First-principles data

DFT-PBEsol predicts that Cs2Te3 [No. 36] has a cell volume V (20 atoms) of 851.9 Å³ and a volume per atom of 42.60 Å³.
r²SCAN+rVV10 gives hafnium(IV) sulfide [No. 166] a unit cell volume (hexagonal axes) of 206.0 Å³ and a number of formula units Z of 3.
DFT-PBEsol predicts that HfTiIr2Zn2Ga2 [P-4m2] has a cell volume (8 atoms) of 118.7 Å³.
DFT-PBEsol predicts that AuCuInGaTeSe3 [No. 1] has a unit cell volume (8 atoms) of 202.9 Å³ and a volume per atom of 25.36 Å³.
rVV10 gives ordered Ga0.875Al0.125Te [No. 156] a cell volume V (16 atoms) of 506.7 Å³.
r²SCAN+rVV10 gives Ga3AlP4 [P-43m] a conventional cell volume of 161.5 Å³, a number of atoms in the cell of 8 and a volume per atom of 20.19 Å³.
DFT-r2SCAN predicts that Ni2CuIn3 [No. 65] has a volume of the conventional unit cell (Z = 2) of 209.3 Å³ and a volume per atom of 17.44 Å³.
PBE+D4 gives CdZn3O4 [No. 38] a unit cell volume of 221.2 Å³, a number of formula units Z of 2 and a volume per atom of 13.82 Å³.
DFT-r2SCAN predicts that rock-salt scandium monoarsenide [No. 225] has a unit cell volume (8 atoms) of 164.6 Å³ and a volume per atom of 20.58 Å³.
BLYP gives Ca2BiTaO6 [No. 123] a unit cell volume of 158.3 Å³, a number of formula units Z of 1 and a volume per atom of 15.83 Å³.
DFT-r2SCAN gives Nb2WB6 [No. 191] a conventional cell volume (9 atoms) of 81.45 Å³.
SevenNet-l3i5 (machine-learned potential) predicts that KNaLiVS4 [No. 82] has a unit cell volume of 399.3 Å³ and a number of formula units Z of 2.